Calculated properties

Within DFT-PBE, Co₄SnP₁₀ (cobalt tin phosphide) in R3m, #160 is found to have a unit cell volume (hexagonal axes, 45 atoms) of 733.9 Å³. Within DFT-r2SCAN, BeCu₂GeSe₄ in I4̄2m, #121 is found to have a unit cell volume (Z = 2) of 325.1 Å³. NaPtPS₄ in I4/mcm, #140 was studied in HSE12, where its unit cell volume equals 679.3 Å³ and its number of atoms in the cell equals 28. NiO (nickel oxide) in P4₂/mmc, #131 was studied in OFR2, where its volume of the conventional unit cell (Z = 2) equals 38.44 Å³ and its volume per atom equals 9.609 Å³.